First-principles data

tetragonal perovskite potassium metaniobate, (110)-plane biaxial strain: +1%
functional: HSE06
remark: doubtful
orientationally averaged effective hole mass (harmonic average): 1.432 m_0

ordered Y2Hf1.5Zr1.5O9 (space group No. 8), at 7.5 gigapascals
functional: MS2
remark: doubtful
orientationally averaged effective hole mass (harmonic average): 1.285 m_0

K2Pd2PtTe4 (space group C2/m)
functional: r2SCAN+rVV10+SOC
orientationally averaged effective hole mass (harmonic average): 0.543 m_0

calcium metatantalate (space group No. 12)
functional: r²SCAN
remark: doubtful
orientationally averaged effective hole mass (harmonic average): 1.424 m_0

CaMg2Sb2 (space group No. 164), (0001)-plane biaxial strain: +3%
functional: LDA
orientationally averaged effective hole mass (harmonic average): 0.191 m_0
strain energy per atom: 13.74 meV per atom
mean in-plane normal stress in the tension-positive convention: 2.805 GPa

Sb4O2S2TeSe (space group No. 8)
functional: rev-vdW-DF2
remark: doubtful
orientationally averaged effective hole mass (harmonic average): 0.445 m_0

cubic trihafnium tetranitride (space group No. 220), under uniaxial strain of +1.2% in the [111] direction
functional: r²SCAN
orientationally averaged effective hole mass (harmonic average): 0.548 m_0
strain energy per atom: 1.209 meV per atom
uniaxial stress (+ tensile, − compressive): 2.955 GPa

MgPb2SnSe2S2 (space group P21/m), 2 + 2 superlattice
functional: r²SCAN
orientationally averaged effective hole mass (harmonic average): 0.228 m_0

C4H11NO2S (space group Pmn21)
functional: r2SCAN+rVV10
orientationally averaged effective hole mass (harmonic average): 1.493 m_0

Cs2MgSi (space group No. 63)
functional: GGA-PBEsol
orientationally averaged effective hole mass (harmonic average): 0.628 m_0

MgSc2HfO6 (space group No. 146)
functional: r²SCAN
remark: doubtful
orientationally averaged effective hole mass (harmonic average): 5.669 m_0

As4Se2S3 (space group No. 15), under uniaxial strain of -2.4% in the [100] direction
functional: MGGAC
remark: doubtful
orientationally averaged effective hole mass (harmonic average): 0.517 m_0

Ba2SrHf2O7 (space group I4/mmm)
functional: rev-vdW-DF2
remark: doubtful
orientationally averaged effective hole mass (harmonic average): 1.527 m_0

ordered Zn0.4Cd0.6S0.6Se0.4 (space group No. 160)
functional: r2SCAN+D4
orientationally averaged effective hole mass (harmonic average): 0.388 m_0

Mg2CdZnS4 (space group Cm), at 3 GPa
functional: GGA-PBEsol
orientationally averaged effective hole mass (harmonic average): 0.483 m_0

MgTl2Se4 (space group No. 111)
functional: MS-B86bl
orientationally averaged effective hole mass (harmonic average): 0.268 m_0

ordered Mg0.2Zn0.8S0.8Se0.2 (space group No. 44)
functional: r²SCAN
orientationally averaged effective hole mass (harmonic average): 0.510 m_0

ordered Mg0.5Zn0.5PbBr4 (space group No. 12)
functional: vdW-DF-cx+U
orientationally averaged effective hole mass (harmonic average): 0.862 m_0

Ga2TeSe4 (space group No. 87), under uniaxial strain of +2% in the [001] direction, other dimensions fixed
functional: LDA
orientationally averaged effective hole mass (harmonic average): 1.114 m_0

ScSiTe3 (space group No. 148)
functional: rev-vdW-DF2
orientationally averaged effective hole mass (harmonic average): 0.293 m_0

C16H11ClO (space group No. 1), under uniaxial strain of +0.75% in the [010] direction
functional: r2SCAN+D3(BJ)
orientationally averaged effective hole mass (harmonic average): 2.708 m_0
strain energy per atom: 0.007 meV per atom
uniaxial stress (+ tensile, − compressive): 0.086 GPa

MgHgC4N4S4 (space group I-4)
functional: GGA-PBEsol
orientationally averaged effective hole mass (harmonic average): 3.345 m_0
G_Hill: 3.04 GPa
aggregate Young's modulus Y (VRH): 7.49 GPa
single-crystal elastic constant C11: 19.79 GPa
single-crystal elastic constant C12: 2.18 GPa

BaBiAgSSe2 (space group No. 63)
functional: GGA-PBEsol
orientationally averaged effective hole mass (harmonic average): 0.363 m_0

ordered Hf0.5Zr0.5OSe (space group No. 25)
functional: GGA-PBEsol
orientationally averaged effective hole mass (harmonic average): 0.432 m_0
G_Hill: 53.80 GPa
aggregate Young's modulus Y (VRH): 136.8 GPa
Poisson's ratio (Hill): 0.272
polycrystalline longitudinal sound velocity: 5.140 km/s

CuBi3O6 (space group No. 10)
functional: optB88-vdW+U
orientationally averaged effective hole mass (harmonic average): 1.380 m_0

SiS2-type beryllium dibromide
functional: LDA+SOC
remark: doubtful
orientationally averaged effective hole mass (harmonic average): 0.990 m_0

TlZrS2Cl (space group No. 11)
functional: HISS
remark: doubtful
orientationally averaged effective hole mass (harmonic average): 0.577 m_0

KAg2Cl3 (space group No. 71)
functional: LDA
orientationally averaged effective hole mass (harmonic average): 0.933 m_0

Rb2LiCoCl6 (space group No. 164)
functional: vdW-DF3-opt2
remark: doubtful
orientationally averaged effective hole mass (harmonic average): 4.927 m_0

Sr2TeI2 (space group No. 166)
functional: rVV10
orientationally averaged effective hole mass (harmonic average): 0.585 m_0
G_Hill: 9.85 GPa
aggregate Young's modulus Y (VRH): 25.25 GPa
single-crystal elastic constant C11: 37.67 GPa
single-crystal elastic constant C12: 11.35 GPa

BaCdO2 (space group No. 129)
functional: LDA
remark: doubtful
orientationally averaged effective hole mass (harmonic average): 1.044 m_0

BaRa3F8 (space group No. 221)
functional: GGA-PBEsol
orientationally averaged effective hole mass (harmonic average): 3.108 m_0
G_Hill: 23.40 GPa
aggregate Young's modulus Y (VRH): 61.84 GPa
highest Γ-point phonon frequency of the simulation cell: 307.2 cm⁻¹
mixing energy relative to RaF2 and BaF2 in the Fm-3m structure: 2.252 meV per atom
Poisson's ratio (Hill): 0.321